{"formula": "Mg2AuGe", "sg": "P4/mmm", "xc": "r²SCAN", "principal EFG component Vzz at the Mg site [×10²¹ V/m²]": 0.13, "asymmetry parameter of the electric field gradient at Mg": 0.00, "abs(CQ) for Mg [MHz]": 0.634, "highest zero-field quadrupole resonance frequency of the Mg nuclei [MHz]": 0.190, "principal EFG component Vzz at the Ge site [×10²¹ V/m²]": -4.09, "asymmetry parameter of the electric field gradient at Ge": 0.00}
{"formula": "MgTi2O10P2", "sg": "#14", "case": "H_i", "xc": "DD-RSH-CAM", "E(1+/0) - E_VBM [eV]": 4.20}
{"formula": "MgSc3Pt2", "sg": "P4/mmm", "xc": "r²SCAN", "single-crystal elastic constant C33 [GPa]": 103.4, "single-crystal elastic constant C44 [GPa]": 53.98, "Voigt-Reuss-Hill Poisson ratio ν_VRH": 0.282, "longitudinal sound velocity vl (polycrystalline) [km/s]": 4.422, "transverse elastic wave velocity in the polycrystal [km/s]": 2.435, "elastic-constant Debye temperature TD [K]": 301.4}
{"formula": "C20H6F10N2", "sg": "#2", "xc": "r2SCAN+rVV10", "C11 [GPa]": 31.0, "C12 [GPa]": 12.1, "C13 [GPa]": 14.8, "C22 [GPa]": 37.3, "C23 [GPa]": 10.2, "C33 [GPa]": 19.2}
{"formula": "Ge4SeS3", "sg": "P-1", "xc": "r2SCAN+rVV10", "bulk modulus [GPa]": 30}
{"formula": "Al2Ni6Tb3", "sg": "#229", "xc": "r²SCAN", "real part of the dielectric constant at a wavelength of 633 nm": -16, "imaginary part of the dielectric constant at a wavelength of 633 nm": 32}
{"formula": "CsTl2Br2Cl", "sg": "I4/mmm", "xc": "r2SCAN shifted to the HSE06 gap + SOC", "n∞": 2.00, "ε_inf": 4.01, "refractive index at 589 nm": 2.10, "double refraction at long wavelengths": 0.047, "refractive-index anisotropy at 589 nm": 0.076, "νd": 12}
{"formula": "MgTi2Pt2", "sg": "P4/mbm", "xc": "r²SCAN", "Ti 3d projected DOS at the Fermi level (states/eV per Ti atom)": 0.71, "Pt 5d projected DOS at the Fermi level (states/eV per Pt atom)": 0.16}
{"formula": "CdPd2Ca2", "sg": "#71", "xc": "r²SCAN", "ε″ (interband, 3 eV)": 6.2, "ε″ (interband, 5 eV)": 3.8}
{"formula": "Al2AgRbI8", "sg": "#147", "xc": "r2SCAN+rVV10", "principal EFG component Vzz at the Al site [×10²¹ V/m²]": -0.146, "asymmetry parameter of the electric field gradient at Al": 0.00, "abs(CQ) for Al [MHz]": 0.517, "highest zero-field quadrupole resonance frequency of the Al nuclei [MHz]": 0.155}
{"formula": "IrLi", "sg": "#187", "xc": "r²SCAN", "intensity reflection coefficient at 450 nm [%]": 58, "intensity reflection coefficient at 550 nm [%]": 49, "intensity reflection coefficient at 633 nm [%]": 41, "intensity reflection coefficient at 650 nm [%]": 40}
{"formula": "LiScF4", "sg": "I41/a", "case": "at 600 K", "xc": "r²SCAN", "ω at 50% κph accumulation [cm^-1]": 81, "ω at 90% κph accumulation [cm^-1]": 355}
{"formula": "Cu2Pt5Zr", "sg": "#139", "xc": "r²SCAN", "remark": "metallic, and in good metals electrons carry most of the heat", "B/G": 2.79, "longitudinal wave speed cL [km/s]": 4.46, "S-wave velocity VS [km/s]": 2.20, "average speed of sound [km/s]": 2.46, "Debye characteristic temperature [K]": 298, "amorphous limit of the lattice thermal conductivity [W/m·K]": 0.81}
{"formula": "Bi3Ga4As", "sg": "#121", "xc": "Boltzmann equation in r2SCAN+rVV10", "remark": "without scattering by electrons; metallic, and in good metals electrons carry most of the heat; the lattice part leaves out scattering by electrons, so may be too high", "highest-to-lowest directional ratio of lattice thermal conductivity κl at 300 K obtained by solving the BTE with r2SCAN force constants": 1.27, "lowest directional κL at 300 K (r2SCAN, phonon BTE) [W/m·K]": 8.74, "r²SCAN+rVV10 κl,avg at T = 300 K [W/m·K]": 10.3}
{"formula": "TaV3C2", "sg": "Imma", "case": "(031) surface", "xc": "r²SCAN", "surface energy γ [J/m2]": 2.92}
{"formula": "Fe4Mn8Y", "sg": "#8", "xc": "r²SCAN", "u_rms(Fe) along a at 298 K [Å]": 0.073, "rms vibrational amplitude of Fe in the b direction at 298 K [Å]": 0.068, "r.m.s. amplitude of thermal vibration of Fe along the c-axis at T = 298 K [Å]": 0.074}
{"formula": "NbScMg2N4", "sg": "#10", "xc": "HSE06 + SOC", "intrinsic σ/τ at 600 K [×10¹⁸ per Ω m s]": 0.00013, "intrinsic σ/τ at 900 K [×10¹⁸ per Ω m s]": 0.0089}
{"formula": "Zn3RhNi2", "sg": "#65", "xc": "r²SCAN", "resistivity–mean free path product along the worst axis [×10⁻¹⁶ Ω m²]": 19.5}
{"formula": "C20H13NO2", "sg": "P21", "xc": "r2SCAN+rVV10", "hull distance [meV atom⁻¹]": 219, "cohesive energy [eV per atom]": 5.47, "mass density [g cm⁻³]": 1.38}
{"formula": "WRh2Ir", "sg": "Ama2", "xc": "r²SCAN", "resistivity–mean free path product along the worst axis [×10⁻¹⁶ Ω m²]": 11.8}
{"formula": "L21 GaFeCo2", "xc": "r²SCAN", "mean atoms-in-molecules (AIM) charge on Co [e]": -0.29, "mean atoms-in-molecules (AIM) charge on Fe [e]": 0.35, "mean atoms-in-molecules (AIM) charge on Ga [e]": 0.23}
{"formula": "K2TcOCl5", "sg": "Pnma", "xc": "r2SCAN+rVV10", "effective mass of electrons [m₀]": 4.00}
{"formula": "ordered CdTe0.75Se0.25", "sg": "#215", "case": "F_Te, in the growth limit that most favours this defect", "xc": "r2SCAN+rVV10 with HSE06 band edges", "energy of formation for net charge +1 with the electron chemical potential at the VBM [eV]": 0.40, "energy of formation for net charge -1 with the electron chemical potential at the VBM [eV]": 2.78}
{"formula": "MnRuGe4", "sg": "I4/mcm", "xc": "r²SCAN", "Mn 3d projected DOS at the Fermi level (states/eV per Mn atom)": 0.084, "Ru 4d projected DOS at the Fermi level (states/eV per Ru atom)": 0.088, "Ge 4s projected DOS at the Fermi level (states/eV per Ge atom)": 0.020, "Ge 4p projected DOS at the Fermi level (states/eV per Ge atom)": 0.058}